{"compound": "Ag2HfSiO5", "space_group": "Pna21", "method": "r²SCAN+rVV10", "volume of the unit cell [Å³]": 945.4, "number of atoms in the cell": 72}
{"compound": "InCuAu2", "space_group": "P3m1, trigonal", "method": "r2SCAN", "volume of the unit cell (4 atoms) [Å³]": 70.05}
{"compound": "Sn2TlMg2As5", "space_group": "P1, triclinic", "method": "r2SCAN", "volume of the unit cell (80 atoms) [Å³]": 2261}
{"compound": "Ta2ScS6", "space_group": "C2/m, monoclinic", "method": "r²SCAN+D4", "volume of the unit cell (Z = 2) [Å³]": 377.1}
{"compound": "L21 AlFeCo2", "method": "r2SCAN", "volume of the unit cell (Z = 4) [Å³]": 181.1}
{"compound": "NbNa2O3F", "space_group": "P4/nmm, tetragonal", "method": "r2SCAN", "volume of the unit cell (Z = 2) [Å³]": 185.6}
{"compound": "SrLi2S2", "space_group": "I41/amd", "method": "SevenNet-0+D3(BJ) (machine-learned potential)", "volume of the unit cell (20 atoms) [Å³]": 437.4, "volume per atom [Å³]": 21.87}
{"compound": "Y3Na3Te2Se4", "space_group": "R3m, rhombohedral", "method": "r2SCAN", "volume of the unit cell (hexagonal axes, 36 atoms) [Å³]": 997.9}